First-principles data

1. MnFeCo (P-3m1): r2SCAN K_0 146 GPa